Calculated properties

Within vdW-DF2, La2C2N4ClF [#6] is found to have a unit-cell volume (Z = 1) of 162.4 Å³ and a volume per atom of 16.24 Å³.

Within r2SCAN, Mg3NiIn3Ge2 [#189] is found to have a unit-cell volume of 177.5 Å³, a number of formula units Z of 1 and a volume per atom of 19.73 Å³.